First-principles data

| Compound | Symmetry | Method | Calculated energy gap [eV] |
|---|---|---|---|
| Cu<sub>2</sub>SrGe<sub>2</sub> | #139 | HSE | 0.00 |
| FeLiF<sub>6</sub> | #102 | HSE | 3.68 |